Task: estimate the r2SCAN+SOC result for hole transport in omeiite (OsAs$_{2}$) in Pnnm, #58 (remark: The undoped crystal's own electrons and holes change the coefficient by 10 μV/K or more up to 10¹⁸ per cm³ at 600 K and up to 10¹⁹ at 900 K, and the second set's often at heavier doping and lower temperature too. Those values, of which some even have their sign reversed, hang on the gap, and on giving electrons and holes the same relaxation time. r2SCAN usually makes a gap too narrow. HSE06 gives these bands a gap of 1.20 eV).
Answer: absolute Seebeck coefficient S(T = 300 K) at doping level N = 1e+18 cm⁻³ 636 uV/K, absolute Seebeck coefficient S(T = 300 K) at doping level N = 1e+19 cm⁻³ 438 uV/K, absolute Seebeck coefficient S(T = 300 K) at doping level N = 1e+20 cm⁻³ 244 uV/K and absolute Seebeck coefficient S(T = 300 K) at doping level N = 1e+21 cm⁻³ 83 uV/K

Task: estimate the r2SCAN result for Mg4Pd5Sn in P4/mmm.
Answer: bandwidth of hyperbolic dispersion 0.00 eV and average interband ε₂ between 800 and 2500 nm 24